DFT results

According to HSE06 with spin-orbit coupling where it matters, at 300 K, lakargiite (CaZrO3) has an electron density-of-states effective mass (HSE06) of 0.87 m0.
At the HSE06 with spin-orbit coupling where it matters, at 300 K level, LuZnGaO4 (R3m, rhombohedral) shows an electron density-of-states effective mass (HSE06) of 0.34 m0.